Simulation summary

At the r2SCAN level, ZrTiInN [P-3m1] shows a unit cell volume of 127.6 Å³ and a number of atoms in the cell of 8.